{"compound": "rocksalt strontium oxide", "space_group": "Fm-3m", "method": "SevenNet-0 (machine-learned potential)", "unit cell volume [Å³]": 141.3, "number of formula units Z": 4}